Computed values

r²SCAN predicts that nickel titanium sulfide (NiTi3S6) (space group R-3) has a formation energy of -1.40 eV per atom. r²SCAN predicts that vanadium iridium nitride (V2IrN) (space group R-3m) has a nearest neighbours (V–N) of 1.97 Å and a nearest neighbours (V–Ir) of 2.70 Å. r²SCAN gives Ba2LaSbO6 (space group R-3) a strongest Raman line of 527 cm-1, a strongest Raman line percent of area of 32, a strongest Raman line efficiency of 100 ×10⁻⁹ per cm per sr, a total Raman efficiency of 330 ×10⁻⁹ per cm per sr and a mean electronic permittivity of 4.01. r²SCAN predicts that the La-Mg-Pd compound LaMgPd2 (space group Pmmn) has a field gradient Vzz (La) of -6.99 ×10²¹ V/m², a field gradient's asymmetry (La) of 0.37, a quadrupole coupling size (La) of 34.8 MHz, a highest NQR line (La) of 7.35 MHz, a field gradient Vzz (Mg) of 1.78 ×10²¹ V/m² and a field gradient's asymmetry (Mg) of 0.43.